DFT results

formula  space group  functional  result
NaCl  P63/mmc  DFT (PBEsol)  unit-cell volume (Z = 2) 107.6 Å³
IrCuGe2  Pnnm  PET-MAD-S 1.6 (machine-learned potential)  unit cell volume (8 atoms) 126.2 Å³
sodium cadmium manganese bromide NaCd₂MnBr₈  P2/m  r2SCAN+U+rVV10  cell volume (12 atoms) 338.9 Å³; volume per atom 28.24 Å³
Li2MgZrO4  P2/c  r2SCAN meta-GGA  unit cell volume 160.3 Å³; number of atoms in the cell 16